Simulation summary

At the r2SCAN meta-GGA level, MgV2Rh3 (space group P4/mmm) shows a field gradient Vzz (Mg) of -0.21 ×10²¹ V/m², a field gradient's asymmetry (Mg) of 0.00, a quadrupole coupling size (Mg) of 1.00 MHz, a highest NQR line (Mg) of 0.300 MHz, a field gradient Vzz (V) of 1.23 ×10²¹ V/m² and a field gradient's asymmetry (V) of 0.00.
At the r2SCAN meta-GGA level, Ca2Cu3Ga6 (space group P-62m) shows a reflectance (450 nm) of 56 %, a reflectance (550 nm) of 60 %, a reflectance (633 nm) of 64 % and a reflectance (650 nm) of 65 %.